First-principles data

Q: What does Meep, on r2SCAN with the gap of HSE06 give for SnTi2CaO6 [Pmn2_1, no. 31]?
A: The efficiency of one zone of a flat lens at a wavelength of 633 nm is 60.7 %.